Free carriers (electrons) in Ga4O7Sr (space group Pmn21) was studied in HSE06 + spin-orbit coupling, where its peak relaxation-time-normalized power factor at room temperature equals 2.5 ×10¹⁰ W/(m K² s), its peak relaxation-time-normalized power factor at 600 K equals 7.0 ×10¹⁰ W/(m K² s) and its peak relaxation-time-normalized power factor at 900 K equals 13 ×10¹⁰ W/(m K² s).

The (10-10) surface plane of Cu2Mg (space group P63/mmc) was studied in PET-MAD, where its non-dissociative H2O adsorption energy for structures optimised and evaluated with a machine-learning interatomic potential equals -0.87 eV.

Within r2SCAN meta-GGA, AgCl2F2K2 (space group Cmce) is found to have an electric field gradient V_zz at Cl of 12.2 ×10²¹ V/m², an asymmetry parameter of the electric field gradient at Cl of 0.04, a magnitude of the Cl quadrupole coupling constant of 24.2 MHz, a highest zero-field quadrupole resonance frequency of the Cl nuclei of 12.1 MHz, an electric field gradient V_zz at F of 12.0 ×10²¹ V/m² and an asymmetry parameter of the electric field gradient at F of 0.16.

Within r2SCAN+rVV10 shifted to the HSE06 gap, CH6MnN10 (space group P21/c) is found to have a n(0) of 1.86, a high-frequency dielectric constant of 3.46, a n at 589 nm of 1.92, a birefringence in the long-wavelength limit of 0.493, a double refraction for 589 nm light of 0.539 and an Abbe number V_d of 19.

Mn2FeO3 (space group I-4m2) was studied in r2SCAN+U, where its average volume per atom equals 12.8 A^3/atom.

Hg4Se3Te (space group Pmn21) was studied in r2SCAN+rVV10, where its average net Bader charge per Hg atom equals 0.37 e, its average net Bader charge per Te atom equals -0.16 e and its average net Bader charge per Se atom equals -0.44 e.

O2PdZn (space group P42/mmc) was studied in HSE06 hybrid DFT, where its calculated E_g^dir equals 2.51 eV.

Na3Te6ThTi2 (space group C2/m) was studied in HSE06 hybrid DFT, where its calculated band gap equals 0.80 eV.

Ba3IrO6 (space group Fm-3m) was studied in r2SCAN meta-GGA, where its Curie-Weiss temperature θ_CW equals -250 K.

Ag2AuF6 (space group P21/c) was studied in HSE06 hybrid DFT, where its calculated E_g^dir equals 0.27 eV.

CsFe2Se3 (space group Cmcm) was studied in r2SCAN + spin-orbit coupling, where its magnetocrystalline anisotropy coefficient equals 0.16 MJ/m³ and its anisotropy energy E_ani equals 0.083 meV per magnetic atom.

AlCr3Mg2S8 (space group R-3m) was studied in r2SCAN meta-GGA, where its one-dimensional r.m.s. amplitude of vibration of magnesium atoms at 298 K equals 0.091 Å, its one-dimensional r.m.s. amplitude of vibration of aluminum atoms at 298 K equals 0.087 Å, its one-dimensional r.m.s. amplitude of vibration of chromium atoms at 298 K equals 0.077 Å and its one-dimensional r.m.s. amplitude of vibration of sulfur atoms at 298 K equals 0.083 Å.